Calculated properties

Co2VAl (Fm-3m) | DFT-r2SCAN | unit-cell volume: 186.7 Å³ | number of atoms in the cell: 16
In2GaTe3 (P-3m1) | DFT-PBEsol | cell volume (Z = 1): 164.4 Å³ | volume per atom: 27.40 Å³
Bi₂In₂S₅O (No. 1) | CHGNet 0.3.0 (machine-learned potential) | cell volume V (10 atoms): 239.0 Å³ | volume per atom: 23.90 Å³
La2O3 (Pnma) | DFT-r2SCAN | volume of the conventional unit cell (Z = 4): 315.8 Å³